First-principles data

Q: What does PBEsol give for delafossite ScCuO2 [R-3m] (remark: doubtful)?
A: The directionally averaged hole effective mass (harmonic mean) is 0.900 m_e.

Q: What does PBEsol+D3(BJ) give for 2H-SnS2 [P-3m1] (-1% biaxial strain in the (0001) plane)?
A: The directionally averaged hole effective mass (harmonic mean) is 0.796 m_e.